First-principles data

When Pd₃Se₂ (#155) is calculated with r²SCAN, the maximum phonon energy is 27 meV.

We ran PBEsol with spin–orbit coupling on Cu3Au-type Ni₃Sn and found that its maximum phonon energy is 34 meV.